First-principles data

* Tb2GeB2O8 (Pbcn): r2SCAN ratio of bulk modulus to shear modulus 1.86, longitudinal wave speed c_L 6.28 km s⁻¹, transverse elastic wave velocity v_t 3.52 km s⁻¹, Debye velocity 3.91 km s⁻¹, Debye temperature (Θ_D) 532 K, amorphous limit of the lattice thermal conductivity 1.5 W/(m K)
* V-W-Rh compound V4WRh5 (#47): r2SCAN (remark: metallic, and in good metals electrons carry most of the heat) ratio of bulk modulus to shear modulus 2.32, longitudinal wave speed c_L 5.92 km s⁻¹, transverse elastic wave velocity v_t 3.10 km s⁻¹, Debye velocity 3.47 km s⁻¹, Debye temperature (Θ_D) 431 K, amorphous limit of the lattice thermal conductivity 1.2 W/(m K)